DFT results

formula & space group & theory & remark & net magnetic moment per f.u. [μ_B] \\
\hline
Bi2TeSe6 & P2_1, monoclinic & r²SCAN+rVV10 & - & 0.00 \\
Pd21PtGe8Te6 & Cm & r2SCAN meta-GGA & - & 0.00 \\
Na2MoF6 & P-31m, trigonal & DFT-LDA & - & 2.00 \\
CoRh9 & C2/m, monoclinic & DFT (PBE) & - & 0.00 \\
CrZn12 & I4/mmm, tetragonal & r2SCAN meta-GGA & - & 3.24 \\
VNiSi & P-62m, hexagonal & vdW-DF-C09 & not the ground state & 0.61 \\
CuCdO2Br & Cmcm, orthorhombic & r²SCANh & - & 0.00 \\
Fe2Zn2OSe3 & C222 & DFT (PBEsol) & - & 0.00 \\
Ni7Cu2 & P-31m, trigonal & DFT-LDA & - & 3.21 \\
Sc8Zn2In & C2/m, monoclinic & r2SCAN meta-GGA & - & 0.35 \\
LiInUBr6 & P-31c, trigonal & r²SCAN+U & - & 2.00 \\
LaGdSb4 & Cmc2_1, orthorhombic & r2SCAN meta-GGA & - & 0.00 \\
Fe2CoPb & Cmcm, orthorhombic & r2SCAN meta-GGA & - & 7.63 \\
RhSn2 & I4/mcm, tetragonal & r2SCAN meta-GGA & - & 0.00 \\
Ca2Al2Se5 & P21 & r²SCAN+rVV10 & - & 0.00 \\
lutetium nitride & Fm-3m, cubic & r2SCAN meta-GGA & - & 0.00 \\
FeAl2F9 & P-3m1 & HSE03 & other calculations of this phase find no net moment & 5.00 \\
Pb2CoTeO6 & R-3 & TASK & other calculations of this phase find no net moment & 3.0 \\
La3IrO7 & Cmcm, orthorhombic & r2SCAN meta-GGA & - & 0.00 \\
Ca2PbSnSi2O10 & P21/c & r2SCAN meta-GGA & - & 0.00 \\
ErTi2Ga4 & I4/mmm, tetragonal & DFT (PBEsol) & doubtful: the run may have ended in a false, metastable or unconverged electronic or spin state; other calculations of this phase find no net moment & 2.54 \\
LaHg2Bi & Fm-3m, cubic & DFT (PBEsol) & - & 0.00 \\
RaReO4 & I41/a & r2SCAN meta-GGA & - & 0.00 \\
NbRuCoIr & F-43m, cubic & WC & another spin order may be lower & 1.87 \\